r²SCAN gives PbVO3 (P4mm, no. 99) a maximum atomic magnetic moment μ_max of 0.70 Bohr magnetons, a net magnetization of 0.00 T and a ferromagnetic stabilization energy relative to the lowest competing magnetic order of -19 meV per magnetic atom.